Calculated properties

With DFT (r2SCAN), we obtain for ScBiCl6 (R3) a unit cell volume (hexagonal axes) of 726.0 Å³ and a number of atoms in the cell of 24.
Calculations on ScLaMgO4 (Aem2) with MACE-MPA-0 (machine-learned potential) yield a unit cell volume (28 atoms) of 367.3 Å³.
With SevenNet-0 (machine-learned potential), we obtain for Y2Sc2Cu4O4Te3Se (I4mm) a unit cell volume (32 atoms) of 563.1 Å³ and a volume per atom of 17.60 Å³.
Calculations on FeRh5Ga4 (R-3m) with DFT (r2SCAN) yield a volume of the unit cell (hexagonal axes, 30 atoms) of 404.1 Å³.
Calculations on Al2CaSr2P4 (C2/m) with DFT (r2SCAN) yield a unit cell volume (Z = 2) of 420.5 Å³.
With DFT (r2SCAN), we obtain for Sn2CuCo (P-3m1) a unit cell volume of 70.40 Å³ and a number of formula units Z of 1.
With DFT-PBEsol, we obtain for Al5Ga2P4Sb3 (R3m) a unit cell volume (hexagonal axes) of 1000 Å³ and a number of formula units Z of 3.
With DFT (r2SCAN), we obtain for NbZrN2 (P-6m2) a conventional cell volume (4 atoms) of 45.72 Å³ and a volume per atom of 11.43 Å³.
Calculations on rock-salt titanium nitride with SevenNet-l3i5 (machine-learned potential) yield a volume of the unit cell (8 atoms) of 76.82 Å³.
Calculations on In2CdCu2Se5 (Cm) with MACE-MPA-0+D3(BJ) (machine-learned potential) yield a unit cell volume of 504.4 Å³, a number of atoms in the cell of 20 and a volume per atom of 25.22 Å³.
Calculations on Cs5AuO2Te (P4/mmm) with SevenNet-l3i5 (machine-learned potential) yield a volume of the unit cell of 364.3 Å³ and a number of atoms in the cell of 9.
Calculations on In (indium) (C2/m) with r2SCAN+rVV10 yield a conventional cell volume (10 atoms) of 259.8 Å³ and a volume per atom of 25.98 Å³.
With PET-OMat-S (machine-learned potential), we obtain for Al3CuY2 (P3m1) a volume of the unit cell (Z = 1) of 123.6 Å³.
With DFT-PBEsol, we obtain for BiTl2O5 (C2/c) a unit cell volume of 487.1 Å³, a number of atoms in the cell of 32 and a volume per atom of 15.22 Å³.
With DFT (r2SCAN), we obtain for ordered Hg0.8Cd0.2S (P3221) a volume of the unit cell of 734.4 Å³, a number of atoms in the cell of 30 and a volume per atom of 24.48 Å³.
Calculations on Ni2In-type strontium fluoride (P63/mmc) with r2SCAN0 yield a cell volume V of 82.68 Å³ and a number of formula units Z of 2.
Calculations on La2BCl (R-3m) with DFT-PBEsol yield a volume of the conventional unit cell (hexagonal axes) of 292.5 Å³ and a number of atoms in the cell of 12.
With PBE+D3(BJ), we obtain for SnPtS4 (P2/m) a conventional cell volume (Z = 1) of 119.9 Å³.
With OFR2, we obtain for Mg2InN (R-3m) a cell volume V (hexagonal axes, Z = 3) of 199.3 Å³.
Calculations on BaAu (Cmcm) with DFT-PBE yield a conventional cell volume of 275.4 Å³, a number of formula units Z of 4 and a volume per atom of 34.43 Å³.
With DFT (r2SCAN), we obtain for HgAg2GeSe2S2 (P1) a unit cell volume (Z = 1) of 196.7 Å³.
With BEEF-vdW, we obtain for orthorhombic dicalcium germanide a volume of the conventional unit cell of 342.4 Å³ and a number of atoms in the cell of 12.
Calculations on C18H15AlCl3P (P-1) with r2SCAN+rVV10 yield a cell volume (Z = 2) of 898.3 Å³.
Calculations on Ir4VGe3 (I4/mmm) with SCAN yield a unit cell volume of 221.6 Å³, a number of formula units Z of 2 and a volume per atom of 13.85 Å³.